{"compound": "Sr3AlAs3", "space_group": "Cmce", "system": "Al vacancy, in the growth that favours it most", "method": "r²SCAN+rVV10 with HSE06 band edges", "remark": "further charges may be stable", "formation energy at the VBM for charge state +3 [eV]": 1.23, "formation energy at the VBM for charge state +2 [eV]": 1.48, "formation energy at the VBM for charge state +1 [eV]": 1.72, "formation energy at the VBM for charge state 0 [eV]": 2.20, "formation energy at the VBM for charge state -1 [eV]": 2.42, "formation energy at the VBM for charge state -2 [eV]": 2.96}
{"compound": "ordered Mg₀.₈Zn₀.₂Se", "space_group": "R3m", "system": "substitutional vanadium on the Mg site, site 3a at 0 0 0.4, in the growth that favours it most", "method": "r²SCAN+rVV10 with HSE06 band edges", "formation energy at the VBM for charge state +3 [eV]": -0.30, "formation energy at the VBM for charge state +2 [eV]": -0.64, "formation energy at the VBM for charge state +1 [eV]": -0.60, "formation energy at the VBM for charge state 0 [eV]": 1.22, "formation energy at the VBM for charge state -1 [eV]": 4.74}